According to GGA-PBEsol, RbCrF$_6$ (R$\bar{3}$, #148) (-3.6% biaxial strain in (0001), no Poisson relaxation) has a frequency of the lowest Γ-point optical mode (negative values denote imaginary frequencies) of 72.77 1/cm.
According to GGA-PBEsol, BaSrCuAs$_2$ (Cmc2$_1$, #36) ([001]–[010] shear strain: +1.5%) has a frequency of the lowest Γ-point optical mode (negative values denote imaginary frequencies) of 52.58 1/cm.